{"formula": "amorphous Fe51B20Ni18Nb11", "xc": "DFT (r2SCAN)", "remark": "a learned potential made the glass", "harmonic heat capacity (100 K) [J/(g K)]": 0.220, "harmonic heat capacity (150 K) [J/(g K)]": 0.309, "harmonic heat capacity (200 K) [J/(g K)]": 0.362, "harmonic heat capacity (250 K) [J/(g K)]": 0.395, "harmonic heat capacity (300 K) [J/(g K)]": 0.417, "harmonic heat capacity (400 K) [J/(g K)]": 0.442}